Task: estimate the r2SCAN result for NaZnAl3As4 in P63mc.
Answer: density 4.00 g/cm³, energy above competing phases 111 meV/atom and cohesive energy 3.25 eV/atom

Q: What does r2SCAN+rVV10 give for Na2CdSn in P63/mmc?
A: The density is 4.31 g/cm³, the energy above competing phases is -52 meV/atom, the cohesive energy is 2.03 eV/atom and the states at Fermi level is 0.07 per eV per atom.